First-principles data

Crystal	Symmetry	Functional	Result
trigonal Ba2H3Cl	No. 164	r2SCAN meta-GGA	Cl quadrupolar coupling constant CQ (absolute value) 1.10 MHz; highest zero-field quadrupole resonance frequency of the Cl nuclei 0.548 MHz
brannerite-type ZnV2O6	-	r2SCAN meta-GGA	V quadrupolar coupling constant CQ (absolute value) 6.53 MHz; highest zero-field quadrupole resonance frequency of the V nuclei 1.37 MHz